Calculated properties

Pb₄ICl₇ (Pm) / LDA / unit cell volume: 304.4 Å³ / number of formula units Z: 1
TiZn₂Si (C2/m) / r2SCAN+D3(BJ)-ATM / cell volume V: 110.7 Å³ / number of formula units Z: 2